{"formula": "Sn2Cd2SeTe3", "sg": "C2/m", "xc": "DFT (PBEsol)", "mean distance from the Cd site to its 6 nearest neighbours [Å]": 3.006}